Computed values

[rev-vdW-DF2] PbSnSSe in R3m, no. 160, at a pressure of 2 GPa: lowest zone-center optical phonon frequency (negative if imaginary) = 43.50 cm⁻¹
[r2SCAN+rVV10 shifted to the HSE06 gap] C₃H₄N₂S in Pbca, no. 61: long-wavelength refractive index = 1.86, high-frequency dielectric constant ε∞ = 3.45, index of refraction at 589 nm = 1.91, long-wavelength birefringence = 0.094, Δn at 589 nm = 0.094, Vd = 23